Simulation summary

Calculations on CoMgSc<sub>4</sub> (space group #216) with r2SCAN meta-GGA yield a magnetic moment per atom of 0.16 μB per atom.
Calculations on HgLi<sub>2</sub>Te<sub>2</sub> (space group #43) with r2SCAN+rVV10 yield a magnetic moment per atom of 0.00 μB per atom.